DFT results

Ba₄AsP₂ (No. 122) was studied in r2SCAN+rVV10, where its Vzz(Ba) equals -7.01 ×10²¹ V/m², its asymmetry parameter of the electric field gradient at Ba equals 0.16, its absolute value of the nuclear quadrupole coupling constant of barium equals 40.0 MHz, its highest zero-field quadrupole resonance frequency of the Ba nuclei equals 20.1 MHz, its Vzz(As) equals 0.89 ×10²¹ V/m² and its asymmetry parameter of the electric field gradient at As equals 0.00.
Within DFT-r2SCAN, LaCoNi4 (Cmmm) is found to have a Vzz(La) of 8.50 ×10²¹ V/m², an asymmetry parameter of the electric field gradient at La of 0.47, an absolute value of the nuclear quadrupole coupling constant of lanthanum of 42.3 MHz, a highest zero-field quadrupole resonance frequency of the La nuclei of 8.87 MHz, a Vzz(Co) of -5.14 ×10²¹ V/m² and an asymmetry parameter of the electric field gradient at Co of 0.35.
K2CdAu4S4 (Ibam) was studied in DFT-r2SCAN, where its Vzz(K) equals 0.64 ×10²¹ V/m², its asymmetry parameter of the electric field gradient at K equals 0.50, its absolute value of the nuclear quadrupole coupling constant of potassium equals 0.929 MHz, its highest zero-field quadrupole resonance frequency of the K nuclei equals 0.484 MHz, its Vzz(Cd) equals 6.22 ×10²¹ V/m² and its asymmetry parameter of the electric field gradient at Cd equals 0.85.
YMn8Fe4 (Cm) was studied in DFT-r2SCAN, where its Vzz(Y) equals 2.25 ×10²¹ V/m² and its asymmetry parameter of the electric field gradient at Y equals 0.52.
Within DFT-r2SCAN, Tl₂HfSi₃O₉ (No. 176) is found to have a Vzz(Tl) of 9.37 ×10²¹ V/m², an asymmetry parameter of the electric field gradient at Tl of 0.00, a Vzz(Hf) of -4.48 ×10²¹ V/m², an asymmetry parameter of the electric field gradient at Hf of 0.00, an absolute value of the nuclear quadrupole coupling constant of hafnium of 365 MHz and a highest zero-field quadrupole resonance frequency of the Hf nuclei of 78.2 MHz.
Y₆CuBi₂ (No. 189) was studied in r2SCAN+rVV10, where its Vzz(Cu) equals 2.77 ×10²¹ V/m², its asymmetry parameter of the electric field gradient at Cu equals 0.00, its absolute value of the nuclear quadrupole coupling constant of copper equals 14.7 MHz, its highest zero-field quadrupole resonance frequency of the Cu nuclei equals 7.36 MHz, its Vzz(Bi) equals -6.09 ×10²¹ V/m² and its asymmetry parameter of the electric field gradient at Bi equals 0.00.
TiMo₅Ga₂ (No. 115) was studied in DFT-r2SCAN, where its Vzz(Ti) equals 0.92 ×10²¹ V/m², its asymmetry parameter of the electric field gradient at Ti equals 0.00, its absolute value of the nuclear quadrupole coupling constant of titanium equals 5.47 MHz, its highest zero-field quadrupole resonance frequency of the Ti nuclei equals 1.17 MHz, its Vzz(Ga) equals -0.67 ×10²¹ V/m² and its asymmetry parameter of the electric field gradient at Ga equals 0.01.
HgC12N6H8Br2 (P-1) was studied in r2SCAN+rVV10, where its Vzz(Br) equals 40.4 ×10²¹ V/m², its asymmetry parameter of the electric field gradient at Br equals 0.09, its absolute value of the nuclear quadrupole coupling constant of bromine equals 302 MHz and its highest zero-field quadrupole resonance frequency of the Br nuclei equals 151 MHz.
Within DFT-r2SCAN, Rh₃In₃Sn (No. 166) is found to have a Vzz(Sn) of 15.0 ×10²¹ V/m² and an asymmetry parameter of the electric field gradient at Sn of 0.00.
Within DFT-r2SCAN, SrLaMgRuO₆ (No. 7) is found to have a Vzz(Ru) of -0.51 ×10²¹ V/m², an asymmetry parameter of the electric field gradient at Ru of 0.56, an absolute value of the nuclear quadrupole coupling constant of ruthenium of 5.65 MHz and a highest zero-field quadrupole resonance frequency of the Ru nuclei of 1.61 MHz.
Cs2RbMn2Cl7 (I4/mmm) was studied in r2SCAN+U+rVV10, where its Vzz(Cs) equals -0.52 ×10²¹ V/m², its asymmetry parameter of the electric field gradient at Cs equals 0.00, its absolute value of the nuclear quadrupole coupling constant of cesium equals 0.043 MHz, its highest zero-field quadrupole resonance frequency of the Cs nuclei equals 0.009 MHz, its Vzz(Rb) equals 0.34 ×10²¹ V/m² and its asymmetry parameter of the electric field gradient at Rb equals 0.00.
Within DFT-r2SCAN, Sr₂Ni₃PdSn₄ (No. 115) is found to have a Vzz(Sr) of 0.88 ×10²¹ V/m², an asymmetry parameter of the electric field gradient at Sr of 0.08, an absolute value of the nuclear quadrupole coupling constant of strontium of 6.51 MHz, a highest zero-field quadrupole resonance frequency of the Sr nuclei of 1.08 MHz, a Vzz(Pd) of 4.73 ×10²¹ V/m² and an asymmetry parameter of the electric field gradient at Pd of 0.00.